DFT results

K₂O₆SbTa (space group Fm-3m, #225) by PBE -> unit cell volume 526.1 Å³, number of formula units Z 4